Computed values

At the r²SCAN+rVV10 shifted to the HSE06 gap level, Cs2NpCl4F2 in C2/m shows a long-wavelength index of refraction of 1.62, a high-frequency dielectric constant of 2.63, a real refractive index (589 nm) of 1.64, a long-wavelength Δn of 0.052, a birefringence value (Δn) at λ = 589 nm of 0.058 and an Abbe coefficient of 51. At the DFT-r2SCAN level, TaMo2 in Cmcm, #63 shows an elastic stiffness constant C44 of 148 GPa, an elastic stiffness constant C55 of 95.6 GPa and an elastic stiffness constant C66 of 92.4 GPa. At the vdW-DF2 level, neutral V(Ni) in LaPdNiSb2 in P4/nmm, #129 (30-atom cell, from the pure elements) (remark: doubtful: it includes the strain energy of another functional's geometry) shows a defect formation energy of 0.02 eV. At the r²SCAN+U+rVV10 shifted to the HSE06 gap level, VBr2Cl in Cmcm, #63 shows an a-axis refractive index at 589 nm of 2.16, a n (E ∥ b, λ = 589 nm) of 2.00 and an index of refraction along c at a wavelength of 589 nm of 2.23. At the DFT-r2SCAN level, La3Ga2Si in Pnma, #62 shows a calculated band gap of 0.00 eV. At the r²SCAN+D3(BJ) level, AlSI in Pmn2_1, #31 shows a bulk modulus B0 of 18 GPa. At the r²SCAN+rVV10 level, K5CaTaP4 in Cc, #9 shows an average partial charge on potassium by Bader partitioning of 0.75 e, an average partial charge on calcium by Bader partitioning of 1.46 e, an average partial charge on tantalum by Bader partitioning of 1.54 e and an average partial charge on phosphorus by Bader partitioning of -1.69 e. At the DFT-r2SCAN level, LaY2Pd9 in P4/mmm, #123 shows an ε1 at 633 nm of 17 and an absorptive part ε2 of the complex permittivity for 633 nm light of 14. At the DFT-r2SCAN level, Ag2ZnGa3 in C2/m shows an orbital-resolved DOS at EF for Ag 4d (eV⁻¹ per Ag atom) of 0.057, an orbital-resolved DOS at EF for Zn 3d (eV⁻¹ per Zn atom) of 0.010, an orbital-resolved DOS at EF for Ga 4s (eV⁻¹ per Ga atom) of 0.098 and an orbital-resolved DOS at EF for Ga 4p (eV⁻¹ per Ga atom) of 0.34. At the DFT-r2SCAN level, VHO in F-43m shows a Js of 0.94 T. According to DFT-r2SCAN, In3AlN4 in Cm, #8 has a specific heat capacity at 300 K of 0.349 J/(g K). According to mBEEF, Ti2Au in I4/mmm, #139 has a D(E) averaged from about 0.4 eV below to about 0.4 eV above EF of 0.691 states/eV per atom.